Computed values

According to r2SCAN+U, trigonal NiPt₂O₆ [No. 162] has a computed band gap in the semiconducting spin channel of 2.06 eV.
At the r2SCAN level, monoclinic NiV₂S₄ [No. 12] shows a computed band gap in the semiconducting spin channel of 0.70 eV.